{"formula": "Fe2RhPd", "sg": "P4/mmm, no. 123", "xc": "DFT (r2SCAN)", "elastic shear modulus [GPa]": 71.6, "elastic modulus [GPa]": 191, "ν": 0.33, "D_calc [g/cm^3]": 9.74, "bulk modulus −V(∂P/∂V) [GPa]": 189, "universal anisotropy index A^U": 0.58}
{"formula": "C13H8Br3CuN2O", "sg": "Pc, no. 7", "xc": "r2SCAN+rVV10", "elastic shear modulus [GPa]": 6.2, "elastic modulus [GPa]": 16.4, "ν": 0.33, "D_calc [g/cm^3]": 2.53, "bulk modulus −V(∂P/∂V) [GPa]": 15.1, "universal anisotropy index A^U": 1.8}
{"formula": "Nb2V3Fe", "sg": "P6_3/mmc, no. 194", "xc": "DFT (r2SCAN)", "elastic shear modulus [GPa]": 77.0, "elastic modulus [GPa]": 203, "ν": 0.32, "D_calc [g/cm^3]": 7.46, "bulk modulus −V(∂P/∂V) [GPa]": 189, "universal anisotropy index A^U": 0.09}
{"formula": "GaSiSe", "sg": "R-3m, no. 166", "xc": "r2SCAN+rVV10", "elastic shear modulus [GPa]": 26, "elastic modulus [GPa]": 64}
{"formula": "CaMgGe", "sg": "P4/nmm, no. 129", "xc": "DFT (r2SCAN)", "elastic shear modulus [GPa]": 39.1, "elastic modulus [GPa]": 93.1, "ν": 0.19, "D_calc [g/cm^3]": 3.22, "bulk modulus −V(∂P/∂V) [GPa]": 50.1, "universal anisotropy index A^U": 0.16}
{"formula": "Li2SnV3O8", "sg": "Cc", "xc": "r2SCAN+U+rVV10", "elastic shear modulus [GPa]": 71, "elastic modulus [GPa]": 184}
{"formula": "WOF3", "sg": "P2_12_12_1, no. 19", "xc": "r2SCAN+U", "elastic shear modulus [GPa]": 26.7, "elastic modulus [GPa]": 64.7, "ν": 0.21, "D_calc [g/cm^3]": 6.52, "bulk modulus −V(∂P/∂V) [GPa]": 33.8, "universal anisotropy index A^U": 1.0}
{"formula": "YNiCu", "sg": "Pmma, no. 51", "xc": "DFT (r2SCAN)", "elastic shear modulus [GPa]": 23.3, "elastic modulus [GPa]": 64.8, "ν": 0.39, "D_calc [g/cm^3]": 6.62, "bulk modulus −V(∂P/∂V) [GPa]": 92.7, "universal anisotropy index A^U": 0.54}
{"formula": "Cu7Sn6Bi3", "sg": "R-3m, no. 166", "xc": "r2SCAN+rVV10", "elastic shear modulus [GPa]": 32, "elastic modulus [GPa]": 85}
{"formula": "Gd3SbO7", "sg": "Cmcm, no. 63", "xc": "DFT (r2SCAN)", "elastic shear modulus [GPa]": 89.3, "elastic modulus [GPa]": 227, "ν": 0.27, "D_calc [g/cm^3]": 7.77, "bulk modulus −V(∂P/∂V) [GPa]": 164, "universal anisotropy index A^U": 0.05}
{"formula": "Y8ZnAl2", "sg": "C2/m, no. 12", "xc": "DFT (r2SCAN)", "elastic shear modulus [GPa]": 24.2, "elastic modulus [GPa]": 62.1, "ν": 0.28, "D_calc [g/cm^3]": 4.48, "bulk modulus −V(∂P/∂V) [GPa]": 46.2, "universal anisotropy index A^U": 1.2}
{"formula": "Pd2Au3In3", "sg": "Pbam, no. 55", "xc": "r2SCAN+rVV10", "elastic shear modulus [GPa]": 25, "elastic modulus [GPa]": 72}
{"formula": "Sc2Pd5Au5", "sg": "C2/m, no. 12", "xc": "DFT (r2SCAN)", "elastic shear modulus [GPa]": 46.7, "elastic modulus [GPa]": 127, "ν": 0.36, "D_calc [g/cm^3]": 13.5, "bulk modulus −V(∂P/∂V) [GPa]": 154, "universal anisotropy index A^U": 0.72}
{"formula": "MoCoB3", "sg": "Cmcm, no. 63", "xc": "DFT (r2SCAN)", "elastic shear modulus [GPa]": 186, "elastic modulus [GPa]": 467, "ν": 0.26, "D_calc [g/cm^3]": 7.49, "bulk modulus −V(∂P/∂V) [GPa]": 320, "universal anisotropy index A^U": 0.03}
{"formula": "Fe2CoNiPt2", "sg": "Fdd2, no. 43", "xc": "DFT (r2SCAN)", "elastic shear modulus [GPa]": 70, "elastic modulus [GPa]": 189}
{"formula": "Rb2Nb6P3S6", "sg": "P-62m, no. 189", "xc": "DFT (r2SCAN)", "elastic shear modulus [GPa]": 44, "elastic modulus [GPa]": 113}